mTASK predicts that FeSc2CaS6 (No. 148) has a DOS within ~0.2 eV of EF of 0.439 states/eV per atom, a spin polarisation in the vicinity of the Fermi level of 81.15 % and a maximum spin magnetic moment on a single atom of 3.669 μB.
HSE03 predicts that the (010) face of Ag3AuLa3 (No. 44) (film thickness 9.4 Å) has a DOS within ~0.2 eV of EF of 0.870 states/eV per atom.
LDA predicts that Al4Ti (No. 87) has a DOS within ~0.2 eV of EF of 0.633 states/eV per atom.
vdW-DF3-opt1 predicts that Rh3MnZr4 (No. 123) has a DOS within ~0.2 eV of EF of 0.802 states/eV per atom.
PBEsol+SOC gives FeCo3 (No. 194) a DOS within ~0.2 eV of EF of 1.191 states/eV per atom, a maximum spin magnetic moment on a single atom of 2.437 μB and a maximum absolute local orbital moment of 0.077 μB.
r2SCAN gives GaMn (No. 198) a DOS within ~0.2 eV of EF of 0.555 states/eV per atom, a spin polarisation in the vicinity of the Fermi level of -69.25 % and a maximum spin magnetic moment on a single atom of 3.397 μB.
vdW-DF-cx predicts that Ti2Ta2N3 (I4/mmm) has a DOS within ~0.2 eV of EF of 0.503 states/eV per atom.
r2SCAN predicts that NbTiN2 (No. 123) has a DOS within ~0.2 eV of EF of 0.460 states/eV per atom and an average Fermi velocity of 7.969 10⁵ m/s.
HSE06 predicts that beta-USi2 (P6/mmm) has a DOS within ~0.2 eV of EF of 0.490 states/eV per atom, a spin polarisation in the vicinity of the Fermi level of -12.84 % and a maximum spin magnetic moment on a single atom of 2.207 μB.
PBEsol gives MnV2Ti2 (No. 139) a DOS within ~0.2 eV of EF of 1.324 states/eV per atom.
LDA (VWN) gives Y2SbTe (No. 160) a DOS within ~0.2 eV of EF of 0.637 states/eV per atom and an average Fermi velocity of 3.325 10⁵ m/s.
OFR2 predicts that Ni4PdSr (No. 187) has a DOS within ~0.2 eV of EF of 0.984 states/eV per atom, a spin polarisation in the vicinity of the Fermi level of -58.73 % and a maximum spin magnetic moment on a single atom of 0.578 μB.